stannite Cu2ZnSiS4 (I-42m) by r²SCAN => mean longitudinal optical phonon energy 39 meV
ordered GeSe₀.₅S₀.₅ (Pmc2₁) by r²SCAN+rVV10 and r²SCAN => mean longitudinal optical phonon energy 29 meV
NaSm3SiS7 (P63) by r²SCAN => mean longitudinal optical phonon energy 33 meV
PtSnSe (P2₁3) by r²SCAN => mean longitudinal optical phonon energy 21 meV
mercury(II) hydroxide fluoride (P2₁2₁2₁) by r²SCAN => mean longitudinal optical phonon energy 43 meV
Al₁₀Si₂O₁₉ (Pm) by r²SCAN => mean longitudinal optical phonon energy 92 meV
CaIn₂Se₄ (Cccm) by r²SCAN+rVV10 and r²SCAN => mean longitudinal optical phonon energy 24 meV
polar Dion–Jacobson phase CsNdNb₂O₇ by r²SCAN => mean longitudinal optical phonon energy 64 meV